Task: estimate the HSE result for Na₃TeF (space group Pm-3m) (+1.5% biaxial strain parallel to (001)).
Answer: V/N 21.1 A^3/atom